Computed values

Formula; Space group; Theory; Hole polaron level depth (ε_pol − E_VBM) [eV]; Self-trapping energy of the hole polaron [eV]
Ba2ZnO3; C2/c; r²SCAN; 0.93; 0.38
NaBa3SbO6; R-3c; r²SCAN; 1.74; 0.554